Computed values

Q: What does r2SCAN give for TiRuIrGa (F-43m) (at T = 600 K)?
A: The cubic forces at classical thermal displacements percent of harmonic is 15, the four phonon percent of heat carrying phonons scattering is 9 and the tunnelling percent of conductivity is 1.

Task: estimate the r2SCAN result for BaLu2O4 (Pnma) (at T = 600 K).
Answer: frequency below which heat is carried (50%) 59 cm-1 and frequency below which heat is carried (90%) 137 cm-1